DFT results

DFT-r2SCAN gives Ca2AuZn (Amm2) a C_abs/V of a small sphere in water (400–700 nm) of 40 μm²/μm³ and a C_abs/V of a small sphere in water (700–1350 nm) of 4.8 μm²/μm³.
DFT-PBEsol gives Hf3Zr2N4 (C2/m) (at 5 GPa) an average volume per atom of 13 Å³ per atom.
DFT-r2SCAN predicts that the 119Sn Mössbauer spectrum of Ba2Mg3AgSn4 (P-4m2) has an average isomer shift relative to CaSnO3 or SnO2 of 2.06 mm/s.
r²SCAN+U and HSE06 gives Cr3B7O13Br (F-43c) a maximum longitudinal piezoelectric stress coefficient of 0.58 C/m2, a maximum longitudinal piezoelectric coefficient d_33* of 3.1 pC/N, a max. piezo charge constant d (shear mode) of 5.4 pC/N, an absolute hydrostatic piezoelectric constant d_h of 0.0 pC/N, an effective g_33 along the optimum direction of 36.7 mV m/N and a square of the maximum thickness-mode electromechanical coupling factor of 1.4 %.
r²SCAN0 gives MgGaInSe2STe (P1) a calculated bandgap energy of 3.2 eV.
r²SCAN+U gives NaGa2UI8 (P2/m) an occupation n_4s per Ga atom of 1.7, a band center ε_4s − E_F of occupied Ga states of -4.13 eV, an occupation n_4p per Ga atom of 1.3, an occupation n_6d per U atom of 2.3, an occupation n_5f per U atom of 2.9 and a band center ε_5f − E_F of occupied U states of -1.39 eV.
DFT-r2SCAN gives K2Te2O5 (P21/c) a modulus of rigidity of 17 GPa and a tensile modulus of 44 GPa.
DFT-r2SCAN gives Ca2RuGa3 (P63/mmc) a DOS(E_F) of 0.54 per eV per atom.